First-principles data

At the PET-OMAD-S (machine-learned potential) level, Ga2Y [P6/mmm, #191] (biaxially strained by +3.6% in the (0001) plane, cell otherwise fixed) shows an elastic strain energy of 31.84 meV per atom and a mean in-plane stress (negative in compression) of 6.415 GPa.

At the LDA level, rhombohedral TiBaO3 [R3m, #160] (+3% [0001] uniaxial strain, lateral dimensions fixed) shows an elastic strain energy of 8.572 meV per atom and a longitudinal stress in uniaxial tension (+) or compression (−) of 7.409 GPa.

At the LDA level, C [R-3m, #166] ((0001) biaxial strain, ε = -4.5%) shows an elastic strain energy of 159.6 meV per atom and a mean in-plane stress (negative in compression) of -71.63 GPa.

At the vdW-DF-cx level, KO3Br [R3m, #160] (biaxially strained by +3.6% in the (0001) plane, cell otherwise fixed) shows an elastic strain energy of 7.703 meV per atom and a mean in-plane stress (negative in compression) of 1.891 GPa.